Computed values

Compound & Symmetry & Method & Remark & Result \\
\hline
RaCeN2 & Cm & r²SCANh & - & unit-cell volume 154.9 Å³; number of atoms in the cell 8 \\
Zn3S2Te & P3m1 & DFT-LDA & - & unit-cell volume (6 atoms) 126.9 Å³; volume per atom 21.15 Å³ \\
Li2O2 & R3m & DFT (r2SCAN) & - & unit-cell volume (hexagonal axes) 97.20 Å³; number of formula units Z 3; volume per atom 8.100 Å³ \\
GaNbF6 & R-3 & DFT (r2SCAN) & - & unit-cell volume (hexagonal axes, 24 atoms) 421.9 Å³ \\
Ca2Ag4GaAl3 & P-4m2 & DFT (r2SCAN) & - & unit-cell volume 206.1 Å³; number of formula units Z 1 \\
SnGeO2 & P4mm & DFT-LDA & - & unit-cell volume 59.48 Å³; number of atoms in the cell 4; volume per atom 14.87 Å³ \\
AgHg3Te3I & Cm & HSE06+D3 & - & unit-cell volume (32 atoms) 1076 Å³ \\
CaRuGe & P4/nmm & DFT (r2SCAN) & - & unit-cell volume 123.7 Å³; number of atoms in the cell 6 \\
BaLa2Se4 & Fd-3m & DFT (PBEsol) & - & unit-cell volume (Z = 8) 2042 Å³ \\
Ba2HoTaO6 & I4/m & DFT (r2SCAN) & - & unit-cell volume 299.8 Å³; number of atoms in the cell 20 \\
Y6In2GaP3 & C2/m & PET-OMat-S (machine-learned potential) & - & unit-cell volume 617.0 Å³; number of formula units Z 2 \\
SrZrAs2O8 & C2/m & SevenNet-l3i5+D3(BJ) (machine-learned potential) & - & unit-cell volume (Z = 2) 364.8 Å³; volume per atom 15.20 Å³ \\
antifluorite K2PtBr6 & - & PET-OMat-S (machine-learned potential) & - & unit-cell volume (Z = 4) 1179 Å³ \\
SrAu3Ga & P4/nmm & SevenNet-0 (machine-learned potential) & - & unit-cell volume 230.2 Å³; number of formula units Z 2 \\
ZrTiCo2Si2 & Imma & SevenNet-0 (machine-learned potential) & - & unit-cell volume 342.2 Å³; number of formula units Z 4 \\
HfIr2Ga & I4/mmm & vdW-DF-cx & - & unit-cell volume (8 atoms) 124.8 Å³; volume per atom 15.60 Å³ \\
ZrSnO4 & I41md & MACE-MPA-0 (machine-learned potential) & - & unit-cell volume (24 atoms) 313.4 Å³; volume per atom 13.06 Å³ \\
Ca3N2 & R-3c & r²SCANh & - & unit-cell volume (hexagonal axes, Z = 6) 541.5 Å³; volume per atom 18.05 Å³ \\
antifluorite Na2O & - & MACE-MPA-0 (machine-learned potential) & - & unit-cell volume 174.7 Å³; number of formula units Z 4 \\
RbScCr2O8 & P-3m1 & DFT (r2SCAN) & - & unit-cell volume 205.1 Å³; number of atoms in the cell 12 \\
Ag2CuSbSe4 & Amm2 & PET-OMAD-S (machine-learned potential) & - & unit-cell volume (Z = 2) 372.1 Å³ \\
MnCo5Ga2 & I4/mmm & DFT (r2SCAN) & - & unit-cell volume 185.8 Å³; number of formula units Z 2 \\
Nb3VAu2 & P1 & PET-MAD-S 1.6 (machine-learned potential) & - & unit-cell volume 102.2 Å³; number of atoms in the cell 6 \\
MgMn2O3 & C2/m & rigid-ion Morse (force field) & doubtful & unit-cell volume 125.5 Å³; number of formula units Z 2 \\